Computed values

Zn₇InN₂ (zinc indium nitride) (P4/mmm, tetragonal), in the Mn₇InN₂ lattice by PBEsol → mean nearest-neighbour distance 2.021 Å, average distance from the Zn site to its first coordination shell 2.224 Å
Ba4Cu3Si20 (Pm-3n) by r2SCAN → G 44.4 GPa, E 113 GPa, Poisson ratio 0.27, density ρ 3.92 g/cm^3, bulk modulus B 80.4 GPa, universal elastic anisotropy index 0.08
BaH₄O₃ (Pmc2₁, orthorhombic), neutral native oxygen interstitial, 32-atom cell, μi = μi(pure element) by r2SCAN → ΔEf 1.01 eV
intermetallic CrRh₂ (Cmcm, orthorhombic) by r2SCAN → calculated bandgap 0.00 eV
tetragonal TiAl(101)/hexagonal InGaO₃(0001) interface by r²SCAN+rVV10 with HSE06 band edges (remark: this method failed a lab check: a barrier's change between two metals on one substrate) → Schottky barrier to the conduction band -0.165 eV, Schottky barrier to the valence band 3.46 eV
O (Fmmm, orthorhombic) by HSE06 → largest magnitude of the magnetisation integrated over one O-centred atomic sphere 0.55 μB
Mg₂WIr₅B₂ (magnesium tungsten iridium boride) (P4/mbm, tetragonal) by r2SCAN → resistivity–mean free path product along the worst axis 45.5 ×10⁻¹⁶ Ω m²
Rb₂KTcO₄ (rubidium potassium technetium oxide) (I-4, tetragonal), at 5 gigapascals by PBEsol (remark: doubtful) → static relative permittivity 7.4